First-principles data

With r2SCANh, we obtain for scheelite-type CaMoO4 [I41/a] a unit cell volume of 309.1 Å³, a number of atoms in the cell of 24 and a volume per atom of 12.88 Å³.
Calculations on WRu3Al2 [#123] with r²SCAN yield a unit cell volume (Z = 1) of 82.93 Å³.
Calculations on YGa3 [#221] with r²SCAN yield a unit cell volume (Z = 1) of 76.25 Å³.
Calculations on CsBiSTe [R3m] with r²SCAN yield a unit cell volume (hexagonal axes, Z = 3) of 429.4 Å³.